## CuMoO2 [R-3m], temperature: 300
r2SCAN+U results
remark: without scattering by spins
maximum directional κ_L at room temperature from the r2SCAN+U phonon Boltzmann transport equation: 33.32 W/mK
κ_l,avg (300 K, isotopically pure, BTE, r²SCAN+U): 25.95 W/mK
BTE-calculated LTC along the a axis at room temperature using r2SCAN+U: 20.00 W/mK
lattice contribution to the thermal conductivity along b at room temperature (Peierls–Boltzmann equation, r2SCAN with a Hubbard U correction): 20.00 W/mK
c-axis lattice thermal conductivity at room temperature from the Boltzmann transport equation with r2SCAN+U: 33.32 W/mK